Calculated properties

NiAs-type ScTe [P63/mmc] by HSE06 -> wavenumber of the lowest-lying optical phonon at the Brillouin zone centre (negative if imaginary) 121.6 cm⁻¹
orthorhombic Li$_2$GeSe$_3$ [Imm2] by PET-MAD-S 1.6 (machine-learned potential) -> wavenumber of the lowest-lying optical phonon at the Brillouin zone centre (negative if imaginary) 50.67 cm⁻¹
tetragonal LiKMoSe$_4$ [I-4] by GGA-PBEsol -> wavenumber of the lowest-lying optical phonon at the Brillouin zone centre (negative if imaginary) -28.16 cm⁻¹, mean electronic dielectric constant ε$_∞$ 4.221, n$_∞$ (orientational average) 2.054
monoclinic Au$_2$Al$_2$SSe$_3$ [C2] by GGA-PBEsol -> wavenumber of the lowest-lying optical phonon at the Brillouin zone centre (negative if imaginary) 35.14 cm⁻¹, mean electronic dielectric constant ε$_∞$ 8.632, n$_∞$ (orientational average) 2.938
orthorhombic Cd$_3$ZnTe$_3$S [Pmm2], -1% uniaxial strain along [001] by PET-OMat-S (machine-learned potential) -> wavenumber of the lowest-lying optical phonon at the Brillouin zone centre (negative if imaginary) 31.21 cm⁻¹
trigonal Rb$_2$LiIrBr$_6$ [P-3m1], -2.4% biaxial strain in the (11-20) plane by GGA-PBEsol -> wavenumber of the lowest-lying optical phonon at the Brillouin zone centre (negative if imaginary) 21.76 cm⁻¹, mean electronic dielectric constant ε$_∞$ 3.747, n$_∞$ (orientational average) 1.936
Ag2 S1 Sc2 Se1 Te2 [P1], on the lattice of Ag2In2SeSTe2 by r²SCAN -> wavenumber of the lowest-lying optical phonon at the Brillouin zone centre (negative if imaginary) 27.86 cm⁻¹
La2RhNiB2N2 [P-4m2] by HSE06 -> wavenumber of the lowest-lying optical phonon at the Brillouin zone centre (negative if imaginary) 117.6 cm⁻¹
tetragonal ordered AlP$_{0.8}$As$_{0.2}$ [I-4], at 0.5 GPa by GGA-PBEsol -> wavenumber of the lowest-lying optical phonon at the Brillouin zone centre (negative if imaginary) 133.1 cm⁻¹, direction-averaged lattice contribution to the thermal conductivity at 300 K 38.21 W/m-K, phonon thermal conductivity perpendicular to the c-axis at 300 K 38.28 W/m-K, c-axis component of the lattice thermal conductivity tensor at 300 K 38.07 W/m-K, isotopically pure lattice thermal conductivity κ$_{pure}$ at 300 K, averaged over x, y and z 38.21 W/m-K
ZnCu7 [Fm-3m] by PET-OMat-S (machine-learned potential) -> wavenumber of the lowest-lying optical phonon at the Brillouin zone centre (negative if imaginary) 102.5 cm⁻¹
monoclinic La$_3$BiO$_3$ [C2/m] by HSE06 -> wavenumber of the lowest-lying optical phonon at the Brillouin zone centre (negative if imaginary) 46.25 cm⁻¹
cubic GeSe$_2$ [Pa-3] by r²SCAN -> wavenumber of the lowest-lying optical phonon at the Brillouin zone centre (negative if imaginary) -66.33 cm⁻¹
tetragonal Zr$_3$Fe$_2$Cu [P4/mmm] by PET-OMat-S (machine-learned potential) -> wavenumber of the lowest-lying optical phonon at the Brillouin zone centre (negative if imaginary) 58.82 cm⁻¹
monoclinic Sb$_2$SeTe$_2$ [P2/m] by rVV10 -> wavenumber of the lowest-lying optical phonon at the Brillouin zone centre (negative if imaginary) 23.54 cm⁻¹
Si4GeSn3 [Cmm2], +1.5% biaxial strain in the (001) plane by PET-MAD-S 1.6 (machine-learned potential) -> wavenumber of the lowest-lying optical phonon at the Brillouin zone centre (negative if imaginary) 65.92 cm⁻¹
tetragonal LaAgMgCd$_4$ [P4/mmm] by WC -> wavenumber of the lowest-lying optical phonon at the Brillouin zone centre (negative if imaginary) 18.16 cm⁻¹
monoclinic Hg$_4$S$_2$SeTe [Cm], on the lattice of Pb4S2SeTe by GGA-PBEsol -> wavenumber of the lowest-lying optical phonon at the Brillouin zone centre (negative if imaginary) -109.9 cm⁻¹
Co2VSi2 [I4/mmm] by HSE12s -> wavenumber of the lowest-lying optical phonon at the Brillouin zone centre (negative if imaginary) 127.8 cm⁻¹
triclinic MoN$_2$F$_4$ [P-1], +1.6% uniaxial strain along [100], other dimensions held by rVV10 -> wavenumber of the lowest-lying optical phonon at the Brillouin zone centre (negative if imaginary) 27.62 cm⁻¹
TiAgF6 [P-1], +1.5% biaxial strain in the (001) plane by GGA-PBEsol -> wavenumber of the lowest-lying optical phonon at the Brillouin zone centre (negative if imaginary) 65.99 cm⁻¹
monoclinic Rb$_3$At$_2$IBr$_3$Cl$_3$ [Cm] by PET-MAD-S 1.6+D3(BJ) (machine-learned potential) -> wavenumber of the lowest-lying optical phonon at the Brillouin zone centre (negative if imaginary) 35.10 cm⁻¹
orthorhombic Lu$_2$S$_2$Te [Immm] by GGA-PBEsol -> wavenumber of the lowest-lying optical phonon at the Brillouin zone centre (negative if imaginary) 34.46 cm⁻¹
tetragonal K$_2$TaSBr$_5$ [I4mm] by GGA-PBEsol -> wavenumber of the lowest-lying optical phonon at the Brillouin zone centre (negative if imaginary) -30.54 cm⁻¹, mean electronic dielectric constant ε$_∞$ 4.130, n$_∞$ (orientational average) 2.032
orthorhombic TaNb$_5$As$_2$P$_4$ [Imm2] by r²SCAN -> wavenumber of the lowest-lying optical phonon at the Brillouin zone centre (negative if imaginary) 63.40 cm⁻¹